## SrCaB4C4 (I422, No. 97)
SG4 results
cell volume (20 atoms): 220.3 Å³
volume per atom: 11.01 Å³